Computed values

## Mg9N4Te3 (space group P-3, no. 147)
the learned potential PET-MAD, at its own relaxed structure and not DFT's results
equilibrium volume predicted by a machine-learned interatomic potential: 17.34 Å^3/atom
formation energy from a machine learning potential at its own optimized geometries: -0.796 eV atom⁻¹
MLIP energy above competing phases (MLIP-relaxed structures): 188 meV per atom